Calculated properties

According to r²SCAN+rVV10, FrBaNbS4 (P2_1/m) has a barium 5p occupation number per atom of 6.0, a centre of gravity of the occupied Ba 5p states with respect to the top of the valence band of -12.00 eV, a niobium 4d occupation number per atom of 3.9, a sulfur 3p occupation number per atom of 4.8 and a centre of gravity of the occupied S 3p states with respect to the top of the valence band of -1.57 eV.

According to r2SCAN meta-GGA, Pd8SiSb2 (C2/m) has an antimony 5p occupation number per atom of 3.2 and an occupied Sb 5p band centre relative to EF of -4.58 eV.

According to r²SCAN+rVV10, TaSbF10 (P-1) has a fluorine 2p occupation number per atom of 5.5 and a centre of gravity of the occupied F 2p states with respect to the top of the valence band of -1.61 eV.

According to r2SCAN meta-GGA, KCuCrSe3 (P2_1/m) has a potassium 3p occupation number per atom of 6.0, an occupied K 3p band centre relative to EF of -14.01 eV, a copper 3d occupation number per atom of 9.6, an occupied Cu 3d band centre relative to EF of -2.53 eV, a chromium 3d occupation number per atom of 4.7 and an occupied Cr 3d band centre relative to EF of -2.01 eV.

According to r²SCAN+U, CoSb3(PO4)6 (P1) has a cobalt 3d occupation number per atom of 6.7, a centre of gravity of the occupied Co 3d states with respect to the top of the valence band of -4.57 eV, an antimony 5s occupation number per atom of 0.7, a centre of gravity of the occupied Sb 5s states with respect to the top of the valence band of -10.41 eV, an antimony 5p occupation number per atom of 1.1 and a centre of gravity of the occupied Sb 5p states with respect to the top of the valence band of -7.05 eV.

At the r2SCAN meta-GGA level, Ba2Pd2In (Fdd2) shows an indium 5p occupation number per atom of 2.7 and an occupied In 5p band centre relative to EF of -1.75 eV.

According to r²SCAN+U+rVV10, RbTlCuCl4 (P2_1/m) has a rubidium 4p occupation number per atom of 6.0, a centre of gravity of the occupied Rb 4p states with respect to the top of the valence band of -8.97 eV, a thallium 6s occupation number per atom of 1.9, a centre of gravity of the occupied Tl 6s states with respect to the top of the valence band of -2.80 eV, a thallium 6p occupation number per atom of 0.7 and a copper 3d occupation number per atom of 9.3.

According to r²SCAN+rVV10, FrAgThS3 (Cmcm) has a silver 4d occupation number per atom of 9.8, a centre of gravity of the occupied Ag 4d states with respect to the top of the valence band of -3.34 eV, a thorium 6d occupation number per atom of 2.3, a thorium 5f occupation number per atom of 0.7, a centre of gravity of the occupied Th 5f states with respect to the top of the valence band of -1.15 eV and a sulfur 3p occupation number per atom of 4.8.

At the r2SCAN meta-GGA level, LaAgAl3 (I4mm) shows an aluminum 3p occupation number per atom of 2.2 and an occupied Al 3p band centre relative to EF of -2.89 eV.

At the r2SCAN meta-GGA level, La2Pd3AuSb4 (P-4m2) shows a gold 5d occupation number per atom of 9.6, an occupied Au 5d band centre relative to EF of -5.32 eV, an antimony 5s occupation number per atom of 1.6, an occupied Sb 5s band centre relative to EF of -9.97 eV, an antimony 5p occupation number per atom of 3.5 and an occupied Sb 5p band centre relative to EF of -3.70 eV.

At the r²SCAN+rVV10 level, C18H15Cl2NO3 (P-1) shows a carbon 2p occupation number per atom of 2.7, a centre of gravity of the occupied C 2p states with respect to the top of the valence band of -4.89 eV, a hydrogen 1s occupation number per atom of 0.7, a centre of gravity of the occupied H 1s states with respect to the top of the valence band of -5.27 eV, an oxygen 2p occupation number per atom of 4.5 and a centre of gravity of the occupied O 2p states with respect to the top of the valence band of -3.77 eV.

According to r2SCAN meta-GGA, Sc3CuSi3 (C2/m) has a scandium 3d occupation number per atom of 2.0, an occupied Sc 3d band centre relative to EF of -2.01 eV, a copper 3d occupation number per atom of 9.7, an occupied Cu 3d band centre relative to EF of -4.10 eV, a silicon 3p occupation number per atom of 3.3 and an occupied Si 3p band centre relative to EF of -3.32 eV.